Simulation summary

BaMn3(PO4)3 (Imma) / r2SCAN+U / vibrational entropy (50 K): 23 J/(mol K) / vibrational entropy (100 K): 86 J/(mol K) / vibrational entropy (200 K): 224 J/(mol K) / vibrational entropy (298 K): 340 J/(mol K) / vibrational entropy (600 K): 602 J/(mol K) / vibrational entropy (1000 K): 825 J/(mol K)
MgHf2Pd3 (P4/mmm) / r²SCAN / energy above hull: 40 meV/atom / cohesive energy: 5.12 eV/atom / states at Fermi level: 0.66 per eV per atom / unenhanced Sommerfeld coefficient: 9.30 mJ/(mol K²) / density: 11 g/cm³ / formation energy with spin-orbit coupling: -0.663 eV/atom
MgCr2O4 (magnesium chromite) (Fd-3m) / r2SCAN+U / vibrational entropy (50 K): 2.1 J/(mol K) / vibrational entropy (100 K): 13.3 J/(mol K) / vibrational entropy (200 K): 52.5 J/(mol K) / vibrational entropy (298 K): 95.2 J/(mol K) / vibrational entropy (600 K): 196.0 J/(mol K) / vibrational entropy (1000 K): 280.0 J/(mol K) [observed: standard entropy 118.3 J/(mol K) (picrochromite, 298 K)]
Ir4Al (I4/m) / r²SCAN / energy above hull: 87 meV/atom / cohesive energy: 6.75 eV/atom / states at Fermi level: 0.83 per eV per atom / unenhanced Sommerfeld coefficient: 9.75 mJ/(mol K²) / density: 18.75 g/cm³ / formation energy with spin-orbit coupling: -0.322 eV/atom
Pd5PtGa2 (Pbam) / r²SCAN / energy above hull: 55 meV/atom / cohesive energy: 4.43 eV/atom / states at Fermi level: 0.85 per eV per atom / unenhanced Sommerfeld coefficient: 16.00 mJ/(mol K²) / density: 12.24 g/cm³ / formation energy with spin-orbit coupling: -0.443 eV/atom
CuAg (P4/nmm) / r2SCAN, harmonic, at constant volume / harmonic heat capacity at 298 K by r2SCAN: 47.8 J/(mol K)
Pt2CuAl (I4/mmm) / r²SCAN / energy above hull: 0.0 meV/atom / cohesive energy: 5.47 eV/atom / states at Fermi level: 0.23 per eV per atom / unenhanced Sommerfeld coefficient: 2.16 mJ/(mol K²) / density: 14.5 g/cm³ / formation energy with spin-orbit coupling: -0.729 eV/atom
VO (Pmmn), element: V / harmonic phonons in HSE06 (as a correction to r2SCAN's, with PBEsol+U's Born charges) / ratio of the lowest phonon gap's upper edge to its lower (1 if there is no gap) by HSE06: 1.17 / zero-point energy by HSE06: 65.1 meV per atom / vibrational entropy at 298 K by HSE06: 33.8 J/(mol K) / harmonic heat capacity at 298 K by HSE06: 39.0 J/(mol K) / mean frequency of V's vibrations by HSE06: 260 cm⁻¹ / mean force constant of V by HSE06: 227 N/m [observed: VO (Fm-3m): heat capacity 45.4 J/(mol K) (298 K); VO (NaCl type, Fm-3m): standard entropy 39.011 J/(mol K) (298.15 K, low-temperature calorimetry)]
ZrBeGe (P6_3/mmc) / r²SCAN / energy above hull: 0.0 meV/atom / cohesive energy: 5.17 eV/atom / states at Fermi level: 0.11 per eV per atom / unenhanced Sommerfeld coefficient: 0.81 mJ/(mol K²) / density: 6.33 g/cm³
Sc2TeS2 (Immm) / r2SCAN, harmonic, at constant volume / harmonic heat capacity at 298 K by r2SCAN: 114.5 J/(mol K)
EuHBr (europium hydride bromide) (P4/nmm) / r²SCAN / isochoric heat capacity (50 K): 28.5 J/(mol K) / isochoric heat capacity (100 K): 42.6 J/(mol K) / isochoric heat capacity (200 K): 49.8 J/(mol K) / isochoric heat capacity (298 K): 56.1 J/(mol K) / isochoric heat capacity (600 K): 67.2 J/(mol K) / isochoric heat capacity (1000 K): 71.7 J/(mol K)
Sr2AuSn6 (Amm2) / r²SCAN / energy above hull: 53 meV/atom / cohesive energy: 3.37 eV/atom / states at Fermi level: 0.36 per eV per atom / unenhanced Sommerfeld coefficient: 7.56 mJ/(mol K²) / density: 6.82 g/cm³ / formation energy with spin-orbit coupling: -0.425 eV/atom
BaCu4TiO(PO4)4 (P42_12) / r²SCAN / vibrational entropy (50 K): 38 J/(mol K) / vibrational entropy (100 K): 127 J/(mol K) / vibrational entropy (200 K): 316 J/(mol K) / vibrational entropy (298 K): 475 J/(mol K) / vibrational entropy (600 K): 845 J/(mol K) / vibrational entropy (1000 K): 1158 J/(mol K)
TaVB4 (Immm) / PBEsol+DMFT / electronic heat capacity coefficient γ: 7.092 mJ/(mol K²)
Sc2RuPd (P4/mmm) / r²SCAN / energy above hull: 0.0 meV/atom / cohesive energy: 5.46 eV/atom / states at Fermi level: 0.26 per eV per atom / unenhanced Sommerfeld coefficient: 2.44 mJ/(mol K²) / density: 7.27 g/cm³
L12 NbRu3, -1.2% uniaxial strain along [110] / PBEsol+DMFT / electronic heat capacity coefficient γ: 12.520 mJ/(mol K²)
IrAgGa4 (Cmmm) / r²SCAN / energy above hull: 97 meV/atom / cohesive energy: 3.74 eV/atom / states at Fermi level: 0.24 per eV per atom / unenhanced Sommerfeld coefficient: 3.36 mJ/(mol K²) / density: 9.16 g/cm³ / formation energy with spin-orbit coupling: -0.174 eV/atom
VSnS3Se (Ima2) / PBEsol+DMFT / electronic heat capacity coefficient γ: 28.614 mJ/(mol K²)
Li2MgHf2N4 (R-3m) / r2SCAN, harmonic, at constant volume / harmonic heat capacity at 298 K by r2SCAN: 163.8 J/(mol K)
NbFe12Co3Be32 (I-4m2), double counting: fixed, bands: r2scan, kelvin: 600 / r2SCAN+DMFT at 600 K with a fixed double counting / magnetic ions' share of the states at the poorer edge of the gap by DMFT, taken as 0 if there is no gap or a wide band sets it: 0.00 % / electronic heat capacity coefficient by DMFT: 211 mJ/(mol K²)
Zn7GaAl4 (P-3m1) / r²SCAN / energy above hull: 37 meV/atom / cohesive energy: 2.26 eV/atom / states at Fermi level: 0.28 per eV per atom / unenhanced Sommerfeld coefficient: 7.9 mJ/(mol K²) / density: 5.78 g/cm³
Cs3PbU3Se8 (R-3m) / r2SCAN+rVV10 / energy above hull: 0.0 meV/atom / cohesive energy: 4.49 eV/atom / states at Fermi level: 0.29 per eV per atom / unenhanced Sommerfeld coefficient: 10.3 mJ/(mol K²) / density: 6.15 g/cm³ / formation energy with spin-orbit coupling: -1.470 eV/atom
Ba2Pd3GaSn4 (P-4m2) / r²SCAN / energy above hull: 38 meV/atom / cohesive energy: 3.92 eV/atom / states at Fermi level: 0.43 per eV per atom / unenhanced Sommerfeld coefficient: 10.1 mJ/(mol K²) / density: 7.62 g/cm³ / formation energy with spin-orbit coupling: -0.689 eV/atom
Y3Mg3Rh2Ag (P-62m) / r²SCAN / energy above hull: 17 meV/atom / cohesive energy: 3.99 eV/atom / states at Fermi level: 0.65 per eV per atom / unenhanced Sommerfeld coefficient: 13.86 mJ/(mol K²) / density: 5.63 g/cm³
MnCu4Sn (F-43m) / r²SCAN / vibrational entropy (50 K): 24.0 J/(mol K) / vibrational entropy (100 K): 78.0 J/(mol K) / vibrational entropy (200 K): 162.0 J/(mol K) / vibrational entropy (298 K): 217.8 J/(mol K) / vibrational entropy (600 K): 319.2 J/(mol K) / vibrational entropy (1000 K): 395.4 J/(mol K)
Na4TiO4 (P-1) / r²SCAN / vibrational entropy (50 K): 9.9 J/(mol K) / vibrational entropy (100 K): 47.7 J/(mol K) / vibrational entropy (200 K): 132.3 J/(mol K) / vibrational entropy (298 K): 199.8 J/(mol K) / vibrational entropy (600 K): 340.2 J/(mol K) / vibrational entropy (1000 K): 450.0 J/(mol K)
CaCu4P2 (R-3m) / r²SCAN / energy above hull: 38 meV/atom / cohesive energy: 3.97 eV/atom / states at Fermi level: 0.19 per eV per atom / unenhanced Sommerfeld coefficient: 3.08 mJ/(mol K²) / density: 5.74 g/cm³
LaCo2SiGe (I4mm) / PBEsol+DMFT / electronic heat capacity coefficient γ: 10.260 mJ/(mol K²)
CaMgW2O8 (C2/m) / harmonic phonons in HSE06 (as a correction to r2SCAN's) / ratio of the lowest phonon gap's upper edge to its lower (1 if there is no gap) by HSE06: 1.71 / zero-point energy by HSE06: 71.9 meV per atom / vibrational entropy at 298 K by HSE06: 257 J/(mol K) / harmonic heat capacity at 298 K by HSE06: 222 J/(mol K)
PaSbTe (P4/nmm) / r2SCAN+rVV10 / energy above hull: 0.0 meV/atom / cohesive energy: 4.92 eV/atom / states at Fermi level: 0.41 per eV per atom / unenhanced Sommerfeld coefficient: 2.88 mJ/(mol K²) / density: 9.32 g/cm³ / formation energy with spin-orbit coupling: -0.864 eV/atom
ordered Ga0.5Al0.5As (Pmm2) / PET-OMAD-S (machine-learned potential) / lowest optical phonon at the zone centre (negative if imaginary): 55.95 cm⁻¹ / mean linear thermal expansion coefficient at 300 K: 4.552 10⁻⁶/K / mean Grüneisen parameter at 300 K: 0.540 / heat capacity at constant pressure at 300 K: 45.60 J/(mol K) / entropy at 298.15 K: 62.78 J/(mol K)
Ir2Rh (I4/mmm) / PBEsol+DMFT / electronic heat capacity coefficient γ: 7.428 mJ/(mol K²)